Computed values

Within r²SCAN with HSE06 band edges, N replacing O (N_O) in β-potassium carbonate (site 8f at 0.17 0.4 0.69) is found to have a charge-state transition level (-1/0) referenced to the VBM of 3.41 eV and a charge-state transition level (-1/0) under the CBM of 2.38 eV.
Within HSE06, P on S's site in AgScS2 (P-3m1) is found to have a charge-state transition level (0/+1) referenced to the VBM of 0.16 eV, a charge-state transition level (0/+1) under the CBM of 1.77 eV, a charge-state transition level (-1/0) referenced to the VBM of 0.40 eV and a charge-state transition level (-1/0) under the CBM of 1.54 eV.
Within HSE06, interstitial F in amorphous SiO2 (mean over sites) (remark: this method failed its lab check; a learned potential made the glass; HSE06 spreads holes too much in silica; the carrier often lies away from the defect) is found to have a charge-state transition level (-1/0) referenced to the VBM of 2.64 eV and a charge-state transition level (-1/0) under the CBM of 4.85 eV.
Within DD-RSH-CAM, F replacing N (F_N) in orthorhombic tantalum(V) nitride (Ta3N5) (Cmcm, orthorhombic) (site 8f at 0 0.05 0.12) (remark: further charges may be stable) is found to have a charge-state transition level (+1/+2) referenced to the VBM of 2.34 eV, a charge-state transition level (+1/+2) under the CBM of 0.01 eV, a charge-state transition level (0/+1) referenced to the VBM of 2.35 eV and a charge-state transition level (0/+1) under the CBM of 0.00 eV.
Al on Sn's site in Cd2SnSiAs4 (I-4) was studied in r²SCAN+rVV10 with HSE06 band edges, where its charge-state transition level (-1/0) referenced to the VBM equals 0.02 eV and its charge-state transition level (-1/0) under the CBM equals 0.90 eV.
Within DD-RSH-CAM, the H interstitial (H_i) in alpha-lithium orthoborate is found to have a charge-state transition level (-1/+1) referenced to the VBM of 5.99 eV and a charge-state transition level (-1/+1) under the CBM of 4.02 eV.
Lu replacing Hf (Lu_Hf) in amorphous Al2HfO5 (mean over sites) was studied in r2SCAN (remark: the same calculation in HSE06 failed its lab check; a learned potential made the glass), where its charge-state transition level (-1/0) referenced to the VBM equals 0.28 eV.
Within r²SCAN with HSE06 band edges, N replacing O (N_O) in calcite-type indium borate is found to have a charge-state transition level (-1/0) referenced to the VBM of 2.85 eV and a charge-state transition level (-1/0) under the CBM of 1.85 eV.
Within HSE06, a S-on-B antisite defect (S_B) in monoclinic Cu2B2SeS3 (C2, monoclinic) is found to have a charge-state transition level (-3/-2) referenced to the VBM of 2.04 eV and a charge-state transition level (-3/-2) under the CBM of 0.53 eV.
Within r²SCAN+rVV10 with HSE06 band edges, Cl replacing Se (Cl_Se) in orthorhombic GeAsSe (Pnna, orthorhombic) is found to have a charge-state transition level (0/+1) referenced to the VBM of 1.43 eV, a charge-state transition level (0/+1) under the CBM of 0.84 eV, a charge-state transition level (-1/0) referenced to the VBM of 1.51 eV and a charge-state transition level (-1/0) under the CBM of 0.76 eV.
Au on Ba's site in BaAu2SnS4 (C2221) was studied in DD-RSH-CAM, where its charge-state transition level (-1/0) referenced to the VBM equals 0.34 eV and its charge-state transition level (-1/0) under the CBM equals 1.48 eV.
An O vacancy (V_O) in orthorhombic barium germanate (site 4a at 0.24 0.1 0.59) was studied in HSE06 (remark: further charges may be stable), where its charge-state transition level (0/+2) referenced to the VBM equals 2.49 eV and its charge-state transition level (0/+2) under the CBM equals 2.99 eV.